{"formula": "TiP2S6", "sg": "Fdd2", "case": "at 600 K", "xc": "r2SCAN meta-GGA", "median phonon group velocity (heat-carrying modes, minimum-κ direction) [km/s]": 1.3, "κ-weighted median phonon lifetime for transport along the least conductive direction [ps]": 7.7}